Within r2SCAN+rVV10, AgCu2AsO4 (Cc) is found to have a mass per unit volume of 6.01 g/cc, a formation energy with respect to competing phases of 93 meV/atom and a crystal binding energy relative to isolated atoms of 4.05 eV per atom.

hexagonal LaAu3Zn5 (No. 194) was studied in r²SCAN, where its mass per unit volume equals 10.56 g/cc, its formation energy with respect to competing phases equals 102 meV/atom, its crystal binding energy relative to isolated atoms equals 2.76 eV per atom and its DOS(EF) equals 0.42 per eV per atom.

Within r2SCAN+U, monoclinic Ca2HfTiO6 (No. 14) is found to have a mass per unit volume of 5.60 g/cc and a formation energy with respect to competing phases of 10 meV/atom.

Within GGA-PBEsol, tetragonal LaAu5Zn (No. 119) is found to have a mass per unit volume of 14.87 g/cc, a mean nearest-neighbour distance of 2.779 Å, a unit-cell parameter a of 7.082 Å, a c lattice constant of 5.296 Å and a mean bond length between the La site and its 12 nearest neighbours of 3.212 Å.

Within r2SCAN+rVV10, SbAs7S6 (Pm) is found to have a mass per unit volume of 3.65 g/cc and a crystal binding energy relative to isolated atoms of 3.18 eV per atom.

trigonal Hf2NbC2N (No. 164) (without spin polarization) was studied in r²SCAN, where its mass per unit volume equals 11.44 g/cc, its crystal binding energy relative to isolated atoms equals 7.80 eV per atom and its DOS(EF) equals 0.192 per eV per atom.

orthorhombic Sc5Rh4Si6 (No. 71) was studied in r2SCAN+rVV10, where its mass per unit volume equals 5.49 g/cc, its formation energy with respect to competing phases equals 10 meV/atom, its crystal binding energy relative to isolated atoms equals 5.96 eV per atom and its DOS(EF) equals 0.44 per eV per atom.

Fe–Co–Al–B metallic glass (59 at.% Fe, 23 at.% Co, 6 at.% Al and 12 at.% B) was studied in r²SCAN (remark: a learned potential made the glass), where its dens. equals 7.41 g/cc.

Within r2SCAN+rVV10, amorphous gallium indium tin oxide (Ga0.72In0.15Sn0.13O1.565) (remark: a learned potential made the glass) is found to have a mass density ρm of 5.779 g/cc, an elastic modulus of 121.777 GPa, an average cation CN of 5.004, an average distance between bonded atoms of 1.971 Å and an E_form of -1.938 eV per atom.

Within r²SCAN, hexagonal Zr2PbC (No. 194) is found to have a mass per unit volume of 8.92 g/cc, a formation energy with respect to competing phases of -37 meV/atom, a crystal binding energy relative to isolated atoms of 6.24 eV per atom and a DOS(EF) of 0.41 per eV per atom. As measured, it has a density of 9.2 g/cm³ (M2AX (211 MAX phase), theoretical density from lattice parameters).

Within r²SCAN, orthorhombic zinc tantalate (No. 60) is found to have a mass per unit volume of 8.53 g/cc, a formation energy with respect to competing phases of -17 meV/atom and a crystal binding energy relative to isolated atoms of 6.62 eV per atom.

monoclinic Al5As3S3 (No. 8) was studied in r²SCAN, where its mass per unit volume equals 3.06 g/cc, its formation energy with respect to competing phases equals 34 meV/atom and its crystal binding energy relative to isolated atoms equals 4.09 eV per atom.

rhombohedral Zr2FeCo3 (No. 166) was studied in revTPSS, where its mass per unit volume equals 8.52 g/cc and its DOS(EF) equals 0.96 per eV per atom.

Within r²SCAN, orthorhombic Cu2SnSe2S (No. 36) is found to have a mass per unit volume of 5.44 g/cc, a formation energy with respect to competing phases of 40 meV/atom, a crystal binding energy relative to isolated atoms of 3.52 eV per atom and a DOS(EF) of 0.01 per eV per atom.

a-HfLuLaOx (Hf:Lu:La = 50:28:22) was studied in r2SCAN+rVV10 (remark: a learned potential made the glass), where its mass density ρm equals 8.591 g/cc, its elastic modulus equals 123 GPa, its average cation CN equals 6.39, its average distance between bonded atoms equals 2.232 Å and its E_form equals -3.76 eV per atom.

Within r²SCAN, orthorhombic Cu2Sc2O5 (No. 33) is found to have a mass per unit volume of 4.89 g/cc, a formation energy with respect to competing phases of 40 meV/atom and a crystal binding energy relative to isolated atoms of 5.78 eV per atom.

Within r2SCAN+U, trigonal rubidium iron molybdate (No. 164) is found to have a mass per unit volume of 3.63 g/cc and a formation energy with respect to competing phases of -9 meV/atom.

orthorhombic LiCd2InTe2Se2 (No. 42) was studied in HSE, where its mass per unit volume equals 5.121 g/cc, its mean nearest-neighbour distance equals 2.660 Å, its unit-cell parameter a equals 8.866 Å, its b-axis length equals 8.962 Å, its c lattice constant equals 12.40 Å and its average distance from Te to its 4 nearest neighbors equals 2.792 Å.

tetragonal UPdAs2 (No. 129) was studied in r²SCAN, where its mass per unit volume equals 10.6 g/cc.

orthorhombic Ni5GeO4(BO3)2 (No. 62) was studied in r2SCAN+U, where its mass per unit volume equals 5.46 g/cc and its formation energy with respect to competing phases equals -25 meV/atom.

Within r2SCAN+rVV10, amorphous Bi53Pb28Al19 oxide (remark: a learned potential made the glass) is found to have a dens. of 7.70 g/cc.

Within r2SCAN+rVV10, tetragonal MgMnFeS3 (No. 129) is found to have a mass per unit volume of 3.68 g/cc, a formation energy with respect to competing phases of 49 meV/atom, a crystal binding energy relative to isolated atoms of 4.30 eV per atom and a DOS(EF) of 0.18 per eV per atom.

amorphous Ge40Te36Se24 was studied in r2SCAN+rVV10 (remark: a learned potential made the glass), where its dens. equals 5.10 g/cc.

Within r2SCAN+rVV10, rhombohedral BaCa4Te5 (No. 166) is found to have a mass per unit volume of 4.56 g/cc, a formation energy with respect to competing phases of 19 meV/atom and a crystal binding energy relative to isolated atoms of 4.31 eV per atom.

monoclinic Cs6Zn2O5 (No. 8) was studied in r2SCAN+rVV10, where its mass per unit volume equals 5.17 g/cc, its formation energy with respect to competing phases equals 14 meV/atom and its crystal binding energy relative to isolated atoms equals 3.15 eV per atom.

Zn8Al (I4/mmm) was studied in r²SCAN, where its mass per unit volume equals 6.96 g/cc.

Within r2SCAN+rVV10, tetragonal CdBeS2 (No. 122) is found to have a mass per unit volume of 4.09 g/cc, a formation energy with respect to competing phases of 29 meV/atom and a crystal binding energy relative to isolated atoms of 3.82 eV per atom.

Within r²SCAN, tetragonal BaIrTe3 (No. 129) is found to have a mass per unit volume of 7.23 g/cc, a formation energy with respect to competing phases of 331 meV/atom, a crystal binding energy relative to isolated atoms of 3.92 eV per atom and a DOS(EF) of 0.63 per eV per atom.

Within r2SCAN+rVV10, amorphous Hf60Al21Zr11Si8 oxide (remark: a learned potential made the glass) is found to have a mass density ρm of 7.382 g/cc, an elastic modulus of 143.179 GPa, an average cation CN of 5.832, an average distance between bonded atoms of 2.033 Å and an E_form of -3.551 eV per atom.

Within r²SCAN, monoclinic Co2TeSeS2 (No. 4) (2/2 SL) (remark: doubtful: the cells may be in different spin or electronic states, so their differences needn't come from the stated change) is found to have a mass per unit volume of 6.455 g/cc, a mean nearest-neighbour distance of 2.317 Å, a unit-cell parameter a of 4.867 Å, a b-axis length of 5.741 Å, a c lattice constant of 7.155 Å and an average distance from Se to its 4 nearest neighbors of 2.463 Å.

a-TaNbZrOx (Ta:Nb:Zr = 60:33:7) was studied in r2SCAN+rVV10 (remark: a learned potential made the glass), where its dens. equals 6.17 g/cc.

Within r²SCAN, tetragonal Cu2Sc3S3 (No. 139) is found to have a mass per unit volume of 4.41 g/cc, a crystal binding energy relative to isolated atoms of 5.02 eV per atom and a DOS(EF) of 0.288 per eV per atom.